With r2SCAN, we obtain for the (01-11) surface of delta-Pd2Al3 [P-3m1] a vacuum work function of 4.42 eV. With r2SCAN, we obtain for the (0 1 0) facet of In₂PtSr [Cmcm] (terminated by Sr over 2 In) a vacuum work function of 2.65 eV. With r2SCAN, we obtain for the (1 0 0) facet of TaTiBa₂O₆ [Fm3̄m] a vacuum work function of 1.74 eV. With r2SCAN, we obtain for the (0 1 0) facet of SnZn₅Nd₂ [Cmcm] (terminated by Zn over 2 Zn) a vacuum work function of 4.15 eV. With r2SCAN+D4, we obtain for the (0 0 1) facet of ZnAg₆Au₅ [Immm] (film 6.0 angstroms in thickness) a vacuum work function of 4.59 eV. Calculations on the (1 3 0) facet of Fe₄LiN₄ [I4/m] with r2SCAN yield a vacuum work function of 4.34 eV. With r2SCAN, we obtain for the (1 1 0) facet of NiAsSe [P2₁3] (terminated by 2 Se over Ni₂AsSe) a vacuum work function of 5.18 eV. With r2SCAN, we obtain for the (1 1 1) facet of CoHfSi₃ [Cmmm] (spin-paired calculation) a vacuum work function of 4.33 eV. With r2SCAN, we obtain for the (0 2 1) facet of Sc₃P [Pnma] a vacuum work function of 3.21 eV. With r2SCAN, we obtain for the (1 0 1) facet of Al₈Cu₄Er [I4/mmm] (terminated by half a layer of Al over ErCu₂Al₂) a vacuum work function of 4.17 eV. As measured, Cr3Si (phase not stated) has a work function of 3.23 eV (1400 K, thermionic emission). With PBEsol, we obtain for the (1 1 1) facet of A15 trichromium silicide (spin-paired calculation) a vacuum work function of 4.38 eV. Calculations on the (101) surface of ZrIn [P4/mmm] (ending in ZrIn over ZrIn) with r2SCAN yield a vacuum work function of 4.16 eV. Calculations on the (1 0 3) facet of CuPd₂Ni₂ [I4/mmm] with r2SCAN yield a vacuum work function of 4.64 eV. Calculations on the (110) surface of HfTi7N8 [Fm-3m] (ending in half a plane of Ti4N4 over HfTi3N4) with r2SCAN yield a vacuum work function of 3.56 eV. Calculations on a slab model of the (001) surface of Rh₂CoTe₄ (thickness t ≈ 12 Å (ordered-cell indices), S substitution at the outermost Te sites) with r2SCAN yield a vacuum work function of 5.17 eV. Calculations on the (1 0 1̄) facet of NbP₂ (niobium diphosphide) [C2/m] with r2SCAN yield a vacuum work function of 5.32 eV. With r2SCAN, we obtain for the (101̄1) facet of NiTaP₈ [P3̄1c] (terminated by 2 P over P) a vacuum work function of 4.83 eV. With r2SCAN, we obtain for the (0 1 0) facet of Al₂ZnY₈ [C2/m] (film 7.6 angstroms in thickness) a vacuum work function of 3.34 eV. Calculations on the (1 0 3) facet of InPd₇Ge₂ [I4/mmm] with r2SCAN yield a vacuum work function of 4.43 eV. With optPBE-vdW, we obtain for the (0 0 1) facet of CoVSi [Pnma] (film 13.5 angstroms in thickness) a vacuum work function of 4.46 eV. With r2SCAN, we obtain for the (112̄3) facet of hexagonal manganese monoantimonide a vacuum work function of 4.40 eV. Calculations on the (101̄0) facet of Al₃FeLa₃Ge₂ [P6̄2m] (terminated by La over Ge) with r2SCAN yield a vacuum work function of 2.53 eV. Calculations on the (1 0 0) facet of Ta₂Lu₂O₇ [Fd3̄m] (terminated by 2 O (out of 5 O) over O) with r2SCAN yield a vacuum work function of 4.56 eV. Calculations on the (110) surface of Ca2AuGa [P4/mmm] (10.1 Å film) with HISS+SOC yield a vacuum work function of 2.96 eV. Calculations on the (1 0 0) facet of FeTlSe₂ [C2/m] (film 15.4 angstroms in thickness) with HSE06 (remark: not the ground state; doubtful) yield a vacuum work function of 4.11 eV. Calculations on the (1 0 0) facet of Nb₈Ta [I4/mmm] (film 19.6 angstroms in thickness) with PBEsol yield a vacuum work function of 3.70 eV. Calculations on an I atom occupying a Se lattice site (I_Se) (site 3 of 4) in a sheet of PtSSe (1 in every 12 substituted) with PBEsol (remark: doubtful) yield a vacuum work function of 4.56 eV. With r2SCAN, we obtain for the (1 0 0) facet of HgPt₄La [F4̄3m] a vacuum work function of 3.47 eV. With r2SCAN, we obtain for the (1 1 2) facet of CoMn₃ [Immm] (terminated by CoMn3 over CoMn3) a vacuum work function of 4.61 eV. With r2SCAN, we obtain for the (101̄0) facet of Al₃RhLa₂ [P6₃/mmc] (terminated by 2 La over Al) a vacuum work function of 2.69 eV. Calculations on the (110) surface of NiRuAl2 [Fm-3m] (no spin) with r2SCAN yield a vacuum work function of 4.91 eV. Calculations on the (1 0 1) facet of Ca₄SrBa₄ [I4/mmm] (terminated by 2 Ca over Ba) with r2SCAN yield a vacuum work function of 2.55 eV.